First-principles data

| compound | symmetry | system | functional | remark | defect formation energy [eV] |
|---|---|---|---|---|---|
| CaLa3Se4 | Cmmm | neutral Se vacancy (next to 1 Ca and 5 La), 32-atom cell, from the pure elements | optPBE-vdW | doubtful: it includes the strain energy of another functional's geometry | 4.64 |
| CaCu8As4 | I4/m | neutral As-on-Cu antisite (As_Cu) (9-fold site), 26-atom simulation cell, with respect to the elemental phases | r2SCAN meta-GGA | - | 1.52 |
| Pb2HfNbO6 | I4mm | neutral Nb-on-Pb antisite (Nb_Pb), 30-atom simulation cell, with respect to the elemental phases | r2SCAN meta-GGA | - | 0.57 |
| SrBi2Ta2O9 | Aea2 | neutral vacancy on the Sr sublattice (V_Sr), Sr-rich conditions | r2SCAN meta-GGA | Another defect let the crystal relax to a form that is 5 meV per atom lower, so the crystal is unstable at 0 K | 9.88 |